Simulation summary

Compound & Space group & Functional & Remark & Result \\
\hline
Hf3 In2 Ir2 Mg1 Ni1 & Amm2, orthorhombic & HSE12s & - & unit cell volume 322.3 Å³; number of formula units Z 2; volume per atom 17.90 Å³ \\
LiBaH3 (barium lithium hydride) & Pm-3m, cubic & DFT (r2SCAN) & - & unit cell volume (5 atoms) 64.85 Å³ \\
Ag2 O4 P1 & I4/mmm, tetragonal & DFT (r2SCAN) & - & unit cell volume 479.1 Å³; number of formula units Z 4 \\
Mg5CdSe6 & P31m & PET-OMAD-S (machine-learned potential) & - & unit-cell volume 317.7 Å³; number of formula units Z 1; volume per atom 26.47 Å³ \\
Mo1 O4 W1 & Cmmm, orthorhombic & MACE-MPA-0 (machine-learned potential) & doubtful: it relaxed to a cell whose proportions differ from the given one's by over 8% & cell volume 150.8 Å³; number of formula units Z 2 \\
Ga1 Ni8 & I4/mmm, tetragonal & DFT (r2SCAN) & - & cell volume V (18 atoms) 193.6 Å³; volume per atom 10.75 Å³ \\
MgMnH3 & Pm-3m & DFT (r2SCAN) & - & volume of the conventional unit cell (Z = 1) 35.75 Å³; volume per atom 7.150 Å³ \\
BaYCu2Ga2 & P-3m1 & DFT (r2SCAN) & - & cell volume (Z = 1) 136.9 Å³ \\
O6 Pb1 Sn1 Sr2 & Cm, monoclinic & DFT (r2SCAN) & - & conventional cell volume 313.5 Å³; number of formula units Z 2 \\
C22H24N4O4Zn & P-1 & r²SCAN+rVV10 & - & volume of the conventional unit cell (55 atoms) 508.2 Å³ \\
Bi2 Se6 Sn3 & P-31m, trigonal & hybrid DFT (HSE06) & - & cell volume 326.8 Å³; number of atoms in the cell 11 \\
Al2 Li2 Se3 Te1 & C2, monoclinic & DFT (r2SCAN) & - & conventional cell volume (16 atoms) 397.1 Å³; volume per atom 24.82 Å³ \\
Al3 Ga1 H12 & R-3m, rhombohedral & DFT (PBEsol) & - & conventional cell volume (hexagonal axes, 48 atoms) 559.0 Å³ \\
Ti47TaIn16 & Cm & DFT (r2SCAN) & - & unit cell volume (Z = 2) 2342 Å³ \\
TbCuSi & P63/mmc & DFT (r2SCAN) & - & unit cell volume (6 atoms) 112.0 Å³ \\
zinc-blende ZnTe & - & DFT (PBE) & - & conventional cell volume (Z = 4) 236.0 Å³ \\
BaZn2P2 & P-3m1 & vdW-DF-C09 & - & cell volume 108.3 Å³; number of atoms in the cell 5 \\
Ge2 Sn3 & R-3m, rhombohedral & DFT (r2SCAN) & - & unit cell volume (hexagonal axes) 913.8 Å³; number of formula units Z 6 \\
SrSiAs2 & I-42d & DFT (r2SCAN) & - & conventional cell volume 407.4 Å³; number of atoms in the cell 16; volume per atom 25.46 Å³ \\
Al7 In1 N5 P3 & Pm, monoclinic & MACE-MPA-0 (machine-learned potential) & - & unit cell volume 231.7 Å³; number of atoms in the cell 16 \\
Mn3Cr3Sb2O16 & Cm & r²SCAN+U & - & unit cell volume (48 atoms) 530.9 Å³ \\
KZn2InTe4 & Ama2 & DFT (r2SCAN) & - & volume of the unit cell 1091 Å³; number of atoms in the cell 32 \\
Be1 Ca1 Pb2 Ti1 & P4/nmm, tetragonal & DFT (PBE) & - & volume of the unit cell 237.1 Å³; number of formula units Z 2 \\
Rh2FeSb & I4/mmm & HISS & - & unit-cell volume 118.7 Å³; number of atoms in the cell 8; volume per atom 14.83 Å³ \\
beta-cristobalite-type germanium oxide & I-42d, tetragonal & DFT (PBEsol) & - & conventional cell volume (Z = 4) 193.0 Å³; volume per atom 16.09 Å³ \\
Ca3 O1 Si1 & Imma, orthorhombic & SevenNet-0 (machine-learned potential) & - & unit cell volume 422.8 Å³; number of atoms in the cell 20 \\
BaZnPbGa2 & Imm2 & hybrid DFT (HSE06) & - & volume of the conventional unit cell (Z = 2) 253.2 Å³ \\
SOCl2 & C2 & r²SCAN+D4 & - & cell volume 764.8 Å³; number of formula units Z 8 \\
Cu1 H2 Rb1 & Fd-3m, cubic & DFT (r2SCAN) & - & cell volume 467.5 Å³; number of atoms in the cell 32; volume per atom 14.61 Å³ \\
As1 B4 N3 & Amm2, orthorhombic & r²SCAN+rVV10 & - & unit-cell volume 352.1 Å³; number of atoms in the cell 32 \\
Co2 Mn1 O6 Ti1 & R3, rhombohedral & PET-OMat-S (machine-learned potential) & - & volume of the unit cell (hexagonal axes) 309.8 Å³; number of formula units Z 3; volume per atom 10.33 Å³ \\
Bi1 Se2 Si1 & R-3m, rhombohedral & r²SCAN+rVV10 & - & unit cell volume (hexagonal axes, Z = 3) 292.6 Å³ \\